Computed values

r2SCAN meta-GGA predicts that Ga2Ca8Ge (C2/m, no. 12) has a stiffness matrix element C46 of 1.3 GPa.
r2SCAN meta-GGA predicts that BiGd3O7 (P-1, no. 2) (at T = 300 K) has an upper cut-off frequency enclosing 50% of the integrated spectral thermal conductivity κ(ω) for 100 nm grains of 55 1/cm and an upper cut-off frequency enclosing 90% of the integrated spectral thermal conductivity κ(ω) for 100 nm grains of 250 1/cm.
r2SCAN meta-GGA predicts that PaCeN2 (R-3m, no. 166) has an unsigned on-site spin magnetic moment (Ce, w/ SOC) of 0.58 Bohr magnetons.
r²SCAN+SOC predicts that conduction electrons in ZnBeSi2P4 (I-4, no. 82) has a maximum PF/τ at 300 K of 13 ×10¹⁰ W/(m K² s), a maximum PF/τ at 600 K of 35 ×10¹⁰ W/(m K² s) and a maximum PF/τ at 900 K of 63 ×10¹⁰ W/(m K² s).
r2SCAN meta-GGA gives Co21B6Sb2 (Fm-3m, no. 225) a density of 8.87 g/cm³, an E_coh of 4.96 eV per atom and a density of states at the Fermi level of 0.88 per eV per atom.
r2SCAN meta-GGA predicts that In3Cu8Y (R3m, no. 160) has an unscreened Drude plasma energy of 3.71 eV, a lowest of the three principal unscreened plasma energies of 3.39 eV, a lowest plasmon energy of 13.06 eV, a LSPR quality factor −ε′/ε″ (λ = 633 nm) of 0.46, a solar absorptivity of the opaque material of 33 % and a visible transmittance T_vis at a film thickness of 10 nm of 19 %.
r2SCAN meta-GGA predicts that ZnRuNiTa (I-4m2, no. 119) has a V/N of 14 Å³/atom.
r²SCAN+rVV10 predicts that Y4GeTe2Se (P2/m, no. 10) has an interband imaginary permittivity ε″ at 3 eV of 6.3 and an interband imaginary permittivity ε″ at 5 eV of 9.3.
r²SCAN with HSE06 band edges predicts that Ce on Ca's site in Ca2Zr3O8 (C2/m) (remark: further charges may be stable) has a (2+/+) thermodynamic transition level above the valence band edge of 2.81 eV, a (2+/+) thermodynamic transition level below the conduction band edge of 2.58 eV, a (+/0) thermodynamic transition level above the valence band edge of 5.22 eV and a (+/0) thermodynamic transition level below the conduction band edge of 0.18 eV.
r2SCAN meta-GGA gives LiSGaF (LiSrGaF6) (P-31c) a V/N of 13 Å³/atom.
r²SCAN+U gives RhFeO3 (P63/mmc, no. 194) a largest local moment of 3.71 Bohr magnetons, a magnetic polarization J of 0.00 T and a magnetic energy difference ΔE = E_other − EFM (lowest-energy other order) of -264 meV per magnetic atom.
r2SCAN meta-GGA predicts that Al2NiMn (P4/mmm, no. 123) has a formation enthalpy of -0.5 eV per atom.